Compound	Space group	Theory	Remark	Bulk over shear modulus	Longitudinal sound speed [km/s]	Transverse sound speed [km/s]	Mean sound speed [km/s]	Debye temperature [K]	Minimum lattice thermal conductivity [W/(m K)]
Sc3Ir	Pnma	DFT-r2SCAN	metallic, and in good metals electrons carry most of the heat	2.63	4.50	2.26	2.53	272	0.65
tetragonal Co2WAl	P4/mmm, No. 123	DFT-r2SCAN	metallic, and in good metals electrons carry most of the heat	1.41	5.67	3.43	3.79	487	1.3